According to DFT-HSE06, the H<sub>i</sub> defect in HfZrO<sub>4</sub> (P2<sub>1</sub>) (remark: further charges may be stable) has a transition level above valence band (+1/-1) of 4.02 eV and a transition level below conduction band (+1/-1) of 1.72 eV.